Compound, Symmetry, Theory, Result
BaRu2Ge2, Fddd, PET-OMAD-S (machine-learned potential), unit cell volume (40 atoms) 838.3 Å³
NaV₃(SO₄)₂(OH)₆, R-3m, r2SCAN+U, volume of the unit cell (hexagonal axes) 773.8 Å³; number of formula units Z 3
Ni₃Fe₃O₈, R-3m, r²SCAN, "unit cell volume (hexagonal axes, Z = 3) 420.8 Å³"
TaCoCu4, F-43m, HSE, cell volume (Z = 4) 296.0 Å³; volume per atom 12.33 Å³
Dy₇Mn₄HgGe₁₂, P4/m, GGA-PBE, conventional cell volume (Z = 1) 470.4 Å³
K₂Nb₅O₉, P4/mmm, r²SCAN, unit-cell volume 206.7 Å³; number of formula units Z 1; volume per atom 12.92 Å³
K₄H₄TeSSe₂, Cm, r²SCAN, unit cell volume 638.4 Å³; number of atoms in the cell 24; volume per atom 26.60 Å³
Hf₃ZrN₄, Cmmm, GGA-PBEsol, unit-cell volume 183.1 Å³; number of formula units Z 2
Cu₉GaAl₂, P4/mmm, r²SCAN, cell volume (Z = 1) 145.2 Å³
YInO3, Pnma, SevenNet-0 (machine-learned potential), unit-cell volume (20 atoms) 268.5 Å³
CuMg₂GaSe₄, I-42m, r²SCAN, volume of the conventional unit cell 384.3 Å³; number of atoms in the cell 16
BaPbTi₂O₆, P4/mmm, r²SCAN, unit cell volume (10 atoms) 124.6 Å³
Cr₃AlC₂ MAX phase, -, GGA-PBEsol, unit cell volume (12 atoms) 120.5 Å³
U₃Sb₂N₂, I4/mmm, GGA-PBE, cell volume (Z = 2) 290.6 Å³
Na₂Zn₂CSe, P4mm, GGA-PBEsol, conventional cell volume (6 atoms) 104.9 Å³; volume per atom 17.49 Å³
rock salt InTe, -, LDA, cell volume V 224.5 Å³; number of formula units Z 4
Ti₂InC MAX phase, -, PBE+D3, cell volume V (Z = 2) 117.1 Å³
VW₂, I4/mmm, HISS, conventional cell volume 88.11 Å³; number of formula units Z 2
RuTe7Se32, P1, r2SCAN+rVV10, unit cell volume 1229 Å³; number of atoms in the cell 40; volume per atom 30.73 Å³
Hf₄Ta₃, Imm2, LDA, volume of the unit cell (14 atoms) 268.7 Å³
Al2PBi, R3m, PET-OMat-S (machine-learned potential), unit cell volume (hexagonal axes) 319.2 Å³; number of atoms in the cell 12; volume per atom 26.60 Å³
MgZnYSi2, Pmmm, r2SCAN-L, volume of the conventional unit cell 92.33 Å³; number of atoms in the cell 5
SrZn6, Pnma, r²SCAN, volume of the conventional unit cell 485.5 Å³; number of formula units Z 4; volume per atom 17.34 Å³
rhombohedral MoS₂, -, rev-vdW-DF2, volume of the conventional unit cell (hexagonal axes) 160.0 Å³; number of atoms in the cell 9; volume per atom 17.78 Å³